Compound  Space group  System  Theory  Median mean free path of heat carriers [nm]  κ-weighted median phonon speed [km/s]  Median heat-carrier lifetime [ps]
Sr6Te3SeS2  C2/m  at 300 K  r²SCAN+rVV10  37  2.0  16
LaBa₂SbO₆  C2/m  absolute temperature 300 K  r2SCAN  2.3  2.2  1.3
Mn₃O₂F₄  P4₂/mnm  absolute temperature 300 K  r²SCAN+U  19  3.1  5.5
Ga2CrMoO6  C2/c  at 600 K  r²SCAN+U  71  3.4  17
SnSe  P21/m  at 300 K  r²SCAN+rVV10  6.7  1.6  4.6
Nb₃SeI₃Br₄  P3m1  absolute temperature 600 K  r²SCAN+rVV10  22  1.9  11
ZnCdMg₂O₄  I4̄2m  absolute temperature 600 K  r2SCAN  25  3.5  8.6
PtSeS  C2/m  absolute temperature 600 K  r²SCAN+rVV10  95  2.6  28
Sc₄YLa₃O₁₂  Pm  absolute temperature 300 K  r2SCAN  63  3.5  16
CsBaVS4  Pnma  at 300 K  r²SCAN+rVV10  10  1.7  6.2
rubidium neodymium tetraphosphate  C2/c  absolute temperature 300 K  r2SCAN  11  2.2  4.6
GaScCaS₄  Imma  absolute temperature 600 K  r2SCAN  31  3.2  9.8